NaEuAsS4 (Ama2, no. 40), 300 K; DFT (r2SCAN); frequency below which heat is carried in 100 nm grains (50%) 32 cm-1; frequency below which heat is carried in 100 nm grains (90%) 98 cm-1
EuCO2Cl (C2/m); DFT (r2SCAN); net magnetic moment 1.40 μB/atom
Cs2RbFe(CN)6 (P2_1/c, no. 14); DFT (r2SCAN); field gradient Vzz (Cs) -3.48 ×10²¹ V/m²; field gradient's asymmetry (Cs) 0.86; quadrupole coupling size (Cs) 0.288 MHz; highest NQR line (Cs) 0.057 MHz; field gradient Vzz (Rb) -1.73 ×10²¹ V/m²; field gradient's asymmetry (Rb) 0.89
K4SiO4 (P2_1/c, no. 14); DFT (r2SCAN); electronic permittivity 2.49; ionic permittivity 4.65; refractive index 1.58; birefringence 0.008; reflectance below the gap 0.050; electronic polarisability 12.5 Å³ per formula unit
ZrTi2NiPd3As4 (Pm, no. 6); DFT (r2SCAN); states at the Fermi level per eV per atom of its element (Zr 4d) 0.26; states at the Fermi level per eV per atom of its element (Ti 3d) 0.37; states at the Fermi level per eV per atom of its element (Ni 3d) 0.18; states at the Fermi level per eV per atom of its element (Pd 4d) 0.077; states at the Fermi level per eV per atom of its element (As 4s) 0.004; states at the Fermi level per eV per atom of its element (As 4p) 0.067
Na2MnCl6 (R-3, no. 148); r2SCAN+U+rVV10; energy above hull 14 meV/atom; density 2.55 g/cm³
Nb2CrMn3 (R-3m); DFT (r2SCAN); unscreened plasma energy of free electrons 3.35 eV; least unscreened plasma energy over polarisations 3.18 eV; lowest plasmon 9.85 eV; sunlight absorbed by an opaque piece 40 %; daylight through a 10 nm film 15 %; width of hyperbolic range 0.00 eV
Y2Ir5InSi2 (P4/mbm); DFT (r2SCAN); mean Bader basin volume (Y) 13.3 Å³; mean Bader basin volume (Ir) 21.5 Å³; mean Bader basin volume (In) 15.9 Å³; mean Bader basin volume (Si) 8.7 Å³
AgCrF4 (P21/c), (10-1) surface, ending in F over F and AgCr; r2SCAN+U; tensile surface stress averaged over directions 0.6 N/m
β-KBiP2Se6; r2SCAN and r2SCAN+rVV10; static dielectric constant 20.4
Na2O(110)/cubic ZnS(110); r2SCAN+rVV10 with HSE06 band edges; valence offset (film less substrate) -1.32 eV; conduction offset (film less substrate) -1.13 eV
CuInSn (F-43m, no. 216); hybrid DFT (HSE06); calculated band gap 0.00 eV
ScHf3 (Pmm2, no. 25); DFT (r2SCAN); absorption of a small sphere in water (400 to 700 nm) 12 μm²/μm³; absorption of a small sphere in water (700 to 1350 nm) 5.4 μm²/μm³
Ru2Ni3PtAl6 (P4/mmm, no. 123), substitutional Ge impurity at the Al site (site 1 of 3), with 16.7% germanium; r2SCAN-L; density of states within about 0.4 eV of the Fermi level 0.428 states/eV per atom
NH4CdCl3-type RbSnI3; r2SCAN+rVV10; electron mass (along b) 0.23 m_e; electron mass (along a) 1.1 m_e; electron mass (along c) 20 m_e
AgIn2Sn (P4/mmm, no. 123); DFT (r2SCAN); states at Fermi level with spin-orbit coupling 0.36 per eV per atom